Compound, Symmetry, Functional, Result
Fe1 Ga6 Y2, Fm-3m, r2SCAN meta-GGA, cell volume 649.8 Å³; number of atoms in the cell 36
Al5 N3 O3, Pmm2, r2SCAN50, unit cell volume (Z = 1) 120.6 Å³
Hg6 S6 Ti1 V2, R-3, r2SCAN meta-GGA, volume of the conventional unit cell (hexagonal axes) 998.6 Å³; number of formula units Z 3
H4 Sn1, I-43m, rev-vdW-DF2, cell volume V 168.9 Å³; number of formula units Z 2; volume per atom 16.89 Å³
NiAs-type PtBi, -, r2SCAN meta-GGA, volume of the conventional unit cell 92.04 Å³; number of formula units Z 2
SrMg2N2, P-3m1, optB86b-vdW, volume of the unit cell 71.95 Å³; number of formula units Z 1
Fe1 P1 Te1, P21/c, MACE-MPA-0 (machine-learned potential), conventional cell volume (12 atoms) 193.7 Å³
Be1 Ni3 Si4, R-3m, r2SCAN meta-GGA, "unit cell volume (hexagonal axes, Z = 3) 283.9 Å³; volume per atom 11.83 Å³"
Al2 As3 Ga1, Imm2, DFT (PBEsol), cell volume 274.2 Å³; number of atoms in the cell 12; volume per atom 22.85 Å³
CrB-type VB, Cmcm, vdW-DF3-opt2, unit cell volume (8 atoms) 71.72 Å³
Ni3 Sc1 Si2, Pmmn, r2SCAN meta-GGA, unit cell volume 468.0 Å³; number of atoms in the cell 36
Au1 Ti2 Zr2, Cmmm, PET-OMat-S (machine-learned potential), unit cell volume 392.8 Å³; number of atoms in the cell 20; volume per atom 19.64 Å³
LaTaO4, P-4m2, r2SCAN meta-GGA, conventional cell volume 75.19 Å³; number of formula units Z 1
Au1 Bi1 Sr1, P63mc, r2SCAN meta-GGA, unit-cell volume 179.5 Å³; number of atoms in the cell 6
HfZr2CrN4, C2, r2SCAN meta-GGA, unit-cell volume (32 atoms) 362.9 Å³
C1 V4, I41/amd, r2SCAN meta-GGA, unit cell volume 235.8 Å³; number of formula units Z 4